Calculated properties

Within PET-OMAD-S+D3(BJ) (machine-learned potential), Si5GeN8 (I-4) is found to have a volume of the unit cell of 272.9 Å³ and a number of formula units Z of 2. AlNiP (#139) was studied in r2SCAN, where its volume of the unit cell (12 atoms) equals 157.3 Å³. Cu2Al3 (C2/m) was studied in EAM (force field), where its volume of the unit cell (Z = 2) equals 149.2 Å³. Within LDA, Zr3Al (Pm-3m) is found to have a volume of the unit cell (Z = 1) of 78.92 Å³ and a volume per atom of 19.73 Å³. TaAl (Cmmm) was studied in LDA, where its volume of the unit cell equals 63.52 Å³ and its number of atoms in the cell equals 4. Within GFN1-xTB (tight binding), rock-salt VC (Fm-3m) is found to have a volume of the unit cell of 70.22 Å³ and a number of formula units Z of 4. Within r2SCAN, MgHfPdPt (F-43m) is found to have a volume of the unit cell (16 atoms) of 271.0 Å³. Within r²SCAN+D3(BJ), Nb₃Si₂ (#127) is found to have a volume of the unit cell (10 atoms) of 156.4 Å³.